Sc₂Te₃ (C2/m) was studied in HSE06+SOC, where its undoped conductivity over relaxation time (third, 300 K) equals 0.018 ×10¹⁸ per Ω m s, its undoped conductivity over relaxation time (third, 600 K) equals 0.51 ×10¹⁸ per Ω m s and its undoped conductivity over relaxation time (third, 900 K) equals 1.9 ×10¹⁸ per Ω m s.
WSe₂(0001) on a RbCl(100) substrate was studied in r²SCAN+rVV10, where its work of separation equals 0.230 J/m², its shortest distance across equals 3.56 Å and its interface dipole equals 0.299 eV.